According to DFT-r2SCAN, MgZrIr4Zn2 (space group P4/mmm) has a permittivity at 633 nm (ε1) of 7.4 and a permittivity at 633 nm (ε2) of 18.

At the DFT-r2SCAN level, intermetallic Co7Rh (space group #187) shows an interband ε2 (3 eV) of 16 and an interband ε2 (5 eV) of 5.3.

According to r2SCAN+rVV10, Fr2CrSe2 (space group Ibam) has a net moment of 0.00 μB/atom.

At the DFT-r2SCAN level, TiNb2WCo2 (space group I4mm) (+3% biaxial strain in the (001) plane) shows a density of states within about 0.4 eV of the Fermi level of 1.091 states/eV per atom, an energy relative to the unstrained cell of 31.72 meV/atom and a mean in-plane stress, positive in tension of 11.06 GPa.

At the DFT-HSE06 level, LaNbO4 (space group Cmc21) shows an energy of formation of -3.24 eV/atom.

At the PET-OMat-S (machine-learned potential) level, the intermetallic Ba3Ag4Sn2(010) surface (space group #12) (9.6 Å thick) shows a surface energy of 0.50 J/m2.

At the DFT-PBEsol level, W2GaC (space group R-3m) (remark: without LO-TO splitting) shows a top optical phonon of 696 cm-1.

According to DFT (LDA), HfZrTiPtS8 (space group P2/m) (remark: doubtful: the gap is so narrow that the bands may be inverted) has a mean electron mass of 0.55 m_e.

At the DFT-r2SCAN level, a self-localized electron in scheelite-type strontium chromate(VI) shows a trapping energy of 0.63 eV, a level below conduction band of 1.50 eV, a distortion energy of 0.87 eV and a hopping barrier of 0.27 eV.

According to TASK, wurtzite gallium mononitride has a theoretical band gap of 3.01 eV. As measured, it has a band gap of 3.39 eV (2H, direct).

According to r2SCAN+rVV10, NiPdNbTe3 (space group P21/m) has an absorption of a small sphere in water (400 to 700 nm) of 13 μm²/μm³ and an absorption of a small sphere in water (700 to 1350 nm) of 5.4 μm²/μm³.

At the r2SCAN+rVV10 level, niobium-tin(100) deposited on Sc4C3(100) shows a shortest distance across of 2.05 Å.

According to DFT-PBEsol, BaPAs (space group #11) has a lattice constant a of 4.972 Å, a lattice constant b of 3.843 Å, a lattice constant c of 8.254 Å, a density of 5.172 g/cm³, a mean distance to the nearest neighbour of 2.641 Å and a mean distance from Ba to its 12 nearest neighbours of 3.446 Å.

According to r2SCAN+U, chromium vanadium oxide (CrV2O6) (space group #136) has a largest atomic moment of 2.30 μB, a magnetisation of 0.53 T, a size of the spin polarisation at Fermi level of 100 % and a lead of parallel spins over the best other order of 34 meV per magnetic atom.

At the DFT-r2SCAN level, intermetallic LaRuCu (space group #74) shows a mean Bader basin volume (La) of 20.0 Å³, a mean Bader basin volume (Ru) of 19.6 Å³ and a mean Bader basin volume (Cu) of 14.9 Å³.

According to DFT-r2SCAN, Au5In (space group R32) has an electrons per atom (filled shells, Au 5d) of 9.7, a band centre from the Fermi level (filled shells, Au 5d) of -4.53 eV, an electrons per atom (filled shells, In 5s) of 1.3, a band centre from the Fermi level (filled shells, In 5s) of -6.25 eV, an electrons per atom (filled shells, In 5p) of 2.5 and a band centre from the Fermi level (filled shells, In 5p) of -4.25 eV.